## Ba₃NBr₃ in #12
r²SCAN+rVV10 results
conventional cell volume (28 atoms): 980.3 Å³

## Sn₆S₅ in #12
r2SCAN meta-GGA results
conventional cell volume (22 atoms): 553.4 Å³

## Au₉InSn₂ in #123
MS-PBEl results
conventional cell volume (Z = 1): 220.1 Å³

## Nb₃VO₁₀ in #6
rVV10 results
conventional cell volume (Z = 1): 195.1 Å³

## GeSnO3 in Pm-3m
DFT (PBEsol) results
conventional cell volume: 63.96 Å³
number of atoms in the cell: 5

## rock-salt PbTe in Fm-3m
PET-OMat-S (machine-learned potential) results
conventional cell volume (8 atoms): 283.9 Å³
volume per atom: 35.49 Å³

## NaNbSeS in #187
DFT-LDA results
conventional cell volume (8 atoms): 144.5 Å³

## ScMoO4F in C2/c
HSE06 hybrid DFT results
conventional cell volume: 470.7 Å³
number of formula units Z: 4

## SnGeSSe in #59
MS0 results
conventional cell volume: 185.1 Å³
number of atoms in the cell: 8

## Ta₈Co₃Si in #89
r2SCAN meta-GGA results
conventional cell volume (12 atoms): 186.5 Å³

## PbCdSnTe3 in P3m1
PET-MAD-S 1.6 (machine-learned potential) results
conventional cell volume (Z = 1): 190.8 Å³

## Cu₆SnTeSe₄S₄ in #44
optB88-vdW results
conventional cell volume (32 atoms): 690.2 Å³